{"formula": "ordered Al0.75In1.25O3", "sg": "Imm2", "xc": "r²SCAN", "mean electron mass [electron masses]": 0.25}